Computed values

Ti5V7 (space group P-3m1) | r²SCAN | cell volume V: 180.1 Å³ | number of atoms in the cell: 12 | volume per atom: 15.01 Å³
pyrochlore Pt<sub>2</sub>Nd<sub>2</sub>O<sub>7</sub> | r²SCAN | cell volume V (Z = 8): 1133 Å³
CdZnTe2 (space group Amm2) | GGA-PBEsol | cell volume V (8 atoms): 214.5 Å³
cubic TaCoSr<sub>2</sub>O<sub>6</sub> (space group Fm-3m, cubic) | r²SCAN+U | cell volume V: 469.6 Å³ | number of atoms in the cell: 40 | volume per atom: 11.74 Å³
orthorhombic TiZr<sub>2</sub>HfO<sub>8</sub> (space group C222, orthorhombic) | SevenNet-l3i5 (machine-learned potential) | cell volume V: 333.6 Å³ | number of formula units Z: 2 | volume per atom: 13.90 Å³
monoclinic Rh<sub>2</sub>Mn<sub>2</sub>SbAs<sub>3</sub> (space group Pm, monoclinic) | MACE-MPA-0 (machine-learned potential) | cell volume V: 131.5 Å³ | number of atoms in the cell: 8 | volume per atom: 16.44 Å³
HfWO4 (space group C2/m) | r²SCAN+rVV10 | cell volume V (Z = 4): 272.6 Å³ | volume per atom: 11.36 Å³
hexagonal CuInLa<sub>2</sub>Si<sub>2</sub> (space group P-6m2, hexagonal) | MACE-MPA-0 (machine-learned potential) | cell volume V: 142.5 Å³ | number of atoms in the cell: 6